First-principles data

Calculations on Al2TeSe4 (I4/m) (absolute temperature 300 K) with r2SCAN+rVV10 yield a lattice thermal conductivity (a) of 4.1 W/(m K), a lattice thermal conductivity (b) of 4.1 W/(m K) and a lattice thermal conductivity (c) of 6.5 W/(m K). With DFT (r2SCAN), we obtain for YbBaSi4N7 (P63mc) (absolute temperature 300 K) a lattice thermal conductivity of 12 W/(m K), an isotopically pure lattice thermal conductivity of 12 W/(m K), a lattice thermal conductivity in 100 nm grains of 5.4 W/(m K), a lattice thermal diffusivity of 5.5 mm²/s, an isochoric heat capacity of 2.21 MJ/(m³ K) and a heat capacity weighted anharmonic linewidth percent of frequency of 0.68. With DFT (r2SCAN), we obtain for Cu2CdSiS4 (I-42m) (at 300 K) a lattice thermal conductivity (a) of 4.8 W/(m K), a lattice thermal conductivity (b) of 4.8 W/(m K) and a lattice thermal conductivity (c) of 3.4 W/(m K). With DFT (r2SCAN), we obtain for Sn2MnLa6S14 (P3) (absolute temperature 600 K) a lattice thermal conductivity (a) of 0.77 W/(m K), a lattice thermal conductivity (b) of 0.77 W/(m K) and a lattice thermal conductivity (c) of 0.83 W/(m K). Calculations on PtMn2Se6 (C2/m) (absolute temperature 600 K) with r2SCAN+rVV10 yield a lattice thermal conductivity (a) of 4.6 W/(m K), a lattice thermal conductivity (b) of 14 W/(m K) and a lattice thermal conductivity (c) of 3.4 W/(m K). Calculations on SrMn2P4O14 (P-1) (absolute temperature 300 K) with r2SCAN+U yield a lattice thermal conductivity (a) of 3.0 W/(m K), a lattice thermal conductivity (b) of 2.8 W/(m K) and a lattice thermal conductivity (c) of 2.1 W/(m K). With r2SCAN+U, we obtain for CrVO4-type TiPO4 (Cmcm) (absolute temperature 600 K) a lattice thermal conductivity (a) of 10 W/(m K), a lattice thermal conductivity (b) of 7.3 W/(m K) and a lattice thermal conductivity (c) of 7.5 W/(m K). With DFT (r2SCAN), we obtain for pseudobrookite-type TiAl2O5 (absolute temperature 300 K) a lattice thermal conductivity (a) of 12 W/(m K), a lattice thermal conductivity (b) of 13 W/(m K) and a lattice thermal conductivity (c) of 12 W/(m K). Experimentally, it has a thermal conductivity of 2 W/(m K) (orthorhombic, ceramic, 293 K) and a thermal conductivity of 2 W/(m K) (tialite, ceramic, sintered at 1500 C, density only 2.9-3.0 g/cm3). Calculations on UVSe3 (Pnma) (at 300 K) with DFT (r2SCAN) yield a lattice thermal conductivity (a) of 2.4 W/(m K), a lattice thermal conductivity (b) of 1.8 W/(m K) and a lattice thermal conductivity (c) of 1.5 W/(m K). With DFT (r2SCAN), we obtain for SnRhTi (Cm) (absolute temperature 300 K) a lattice thermal conductivity of 8.1 W/(m K), an isotopically pure lattice thermal conductivity of 8.3 W/(m K), a lattice thermal conductivity in 100 nm grains of 4.8 W/(m K), a lattice thermal diffusivity of 3.9 mm²/s, an isochoric heat capacity of 2.10 MJ/(m³ K) and a heat capacity weighted anharmonic linewidth percent of frequency of 0.67. With DFT (r2SCAN), we obtain for V4MnSe8 (F-43m) (absolute temperature 300 K) a lattice thermal conductivity of 7.0 W/(m K), an isotopically pure lattice thermal conductivity of 7.1 W/(m K), a lattice thermal conductivity in 100 nm grains of 3.2 W/(m K), a lattice thermal diffusivity of 3.8 mm²/s, an isochoric heat capacity of 1.83 MJ/(m³ K) and a heat capacity weighted anharmonic linewidth percent of frequency of 1.1. With r2SCAN+rVV10, we obtain for CrP2Se6 (R3) (absolute temperature 600 K) (remark: metallic, and in good metals electrons carry most of the heat; the lattice part leaves out scattering by electrons, so may be too high) a lattice thermal conductivity (a) of 2.2 W/(m K), a lattice thermal conductivity (b) of 2.2 W/(m K) and a lattice thermal conductivity (c) of 0.49 W/(m K).